Computed values

- InGaAs$_2$(100) (P$\bar{4}$m2) [zincblende (110)] contacted by YPd$_3$(110) (Pm$\bar{3}$m): r2SCAN+rVV10 with HSE06 band edges (remark: this method failed a lab check: a barrier's change between two metals on one substrate) n-type Schottky barrier height 0.28 eV, p-type Schottky barrier height 0.28 eV
- BN(0001) (P6$_3$/mmc) contacted by TaO$_2$(100) (P4$_2$/mnm): r2SCAN+rVV10 with HSE06 band edges (remark: this method failed a lab check: a barrier's change between two metals on one substrate) n-type Schottky barrier height 3.38 eV, p-type Schottky barrier height 2.14 eV
- monolayer SnS on PtTe: r2SCAN+rVV10 with HSE06 band edges (remark: this method failed a lab check: a barrier's change between two contacts, against spectra) n-type Schottky barrier height 1.466 eV, p-type Schottky barrier height 0.672 eV
- HfZrO$_4$(10$\bar{2}$) (P2$_1$) [ferroelectric hafnia (210)] contacted by Al(111) (Fm$\bar{3}$m): r2SCAN+rVV10 with HSE06 band edges (remark: this method failed a lab check: a barrier's change between two metals on one substrate) n-type Schottky barrier height 1.42 eV, p-type Schottky barrier height 4.30 eV